First-principles data

compound	space group	method	linear specific heat coefficient γ [mJ/(mol K²)]
V6Ga2C	I4/mmm	PBEsol+DMFT	32.481
monoclinic ordered Zr0.5Ti0.5Pt5	No. 12	PBEsol+DMFT	12.714